Simulation summary

1. trippkeite copper(II) metaarsenite, Cu vacancy migration, ion charge: 2, path: the easiest that leads in all three directions: r2SCAN on a learned potential's paths energy barrier for 3D migration 3.08 eV
2. awaruite (FeNi3), interstitial Ni (Ni_{i}) diffusion, path: the easiest that leads in all three directions: r2SCAN on a learned potential's paths energy barrier for 3D migration 0.31 eV
3. tetragonal lead titanate, interstitial Pb (Pb_{i}) diffusion, ion charge: 2, path: the easiest that leads in all three directions: r2SCAN on a learned potential's paths energy barrier for 3D migration 1.16 eV
4. Rh2Ge (Pnma), interstitial Rh (Rh_{i}) diffusion, path: the easiest that leads in all three directions: r2SCAN on a learned potential's paths energy barrier for 3D migration 0.97 eV